Calculated properties

| formula | symmetry | system | functional | result |
|---|---|---|---|---|
| Zn₂MgN₂ | P3̄m1, no. 164 | point defect Al_Mg, in equilibrium with the host's decomposition products | r2SCAN with HSE06 band edges | defect formation energy of the +1 charge state for EF at the valence band edge 0.93 eV; defect formation energy of the 0 charge state for EF at the valence band edge 2.38 eV |
| CuPdTi₂ | P4/mmm, no. 123 | at the lattice parameters of Sc₂PdCu | AM05 | net magnetization 0.00 μ_B/atom |